Calculated properties

compound & space group & case & theory & remark & result \\
\hline
Bi$_{2}$TmO$_{4}$Cl & P4/mmm & 300 K & r2SCAN & - & lattice thermal conductivity within one 100 nm grain (a) 6.7 W/(m K); lattice thermal conductivity within one 100 nm grain (b) 6.7 W/(m K); lattice thermal conductivity within one 100 nm grain (c) 0.82 W/(m K) \\
Be$_{5}$Pd(110) surface & F$\bar{4}$3m & top layer half a layer of Be, then PdBe$_{3}$ & r2SCAN & - & tensile surface stress averaged over directions 1.7 N/m \\
GaCr$_{2}$N MAX phase & - & - & r2SCAN & - & mean Bader basin volume (Cr) 9.9 Å³; mean Bader basin volume (Ga) 16.9 Å³; mean Bader basin volume (N) 9.7 Å³ \\
TiAgLaO$_{4}$ & P4/nmm & - & r2SCAN & - & static dielectric constant 31.1 \\
GaZnCa$_{2}$ & P4/mmm & - & r2SCAN & - & interband ε2 (0.5 eV) 86; interband ε2 (0.75 eV) 36; interband ε2 (1 eV) 17; interband ε2 (1.25 eV) 12; interband ε2 (1.5 eV) 9.5; interband ε2 (2 eV) 9.0 \\
SnAuCu$_{14}$ & Amm2 & - & r2SCAN & - & computed band gap 0.00 eV \\
TiCu$_{3}$O$_{4}$ & P2$_{1}$/c & - & r2SCAN+U & - & distance to the next valence band of its spin 0.00 eV \\
SnBa$_{2}$Te$_{3}$ & P$\bar{3}$m1 & - & HSE06 & - & computed band gap 1.92 eV \\
scheelite-type CaMoO4 & I41/a & +1.6% biaxial strain in the (100) plane, other dimensions held & SevenNet-0 (machine-learned potential) & - & energy relative to the unstrained cell 3.192 meV/atom; mean in-plane stress, positive in tension 2.261 GPa \\
Hf$_{33.33}$O$_{66.67}$ glass & - & vanadium substituting for hafnium, averaged over sites & HSE06 & this method failed its lab check; a learned potential made the glass & effective correlation energy U (charge 0) 0.94 eV; effective correlation energy U (charge -1) 1.65 eV \\
C$_{6}$F$_{4}$Cl$_{2}$ & P2$_{1}$/c & - & r2SCAN+D3(BJ) & - & computed band gap 3.97 eV \\
SrNi$_{2}$(PO$_{4}$)$_{2}$·2H$_{2}$O & C2/m & - & r2SCAN+U shifted to the HSE06 gap & - & refractive index at long wavelengths 1.69; electronic permittivity 2.87; refractive index at 589 nm 1.71; birefringence at long wavelengths 0.035; birefringence at 589 nm 0.037; Abbe number 67 \\
KNaBr2 & R-3m & - & r2SCAN+rVV10 & - & field gradient Vzz (K) -0.78 ×10²¹ V/m²; field gradient's asymmetry (K) 0.00; quadrupole coupling size (K) 1.14 MHz; highest NQR line (K) 0.569 MHz; field gradient Vzz (Na) 0.183 ×10²¹ V/m²; field gradient's asymmetry (Na) 0.00 \\
VGa$_{2}$O$_{4}$ & Imma & - & r2SCAN+U & - & bulk modulus 200 GPa \\
Co$_{2}$Zr$_{3}$Sc & Pmc2$_{1}$ & - & r2SCAN & - & Neel temperature 272 K; mean field temperature 369 K \\
rhombohedral Ba$_{3}$As$_{2}$O$_{8}$(0001)/rhombohedral CaSnF$_{6}$(01$\bar{1}$2) & - & - & r2SCAN+rVV10 with HSE06 band edges & - & valence offset (film less substrate) 2.92 eV; conduction offset (film less substrate) 1.22 eV \\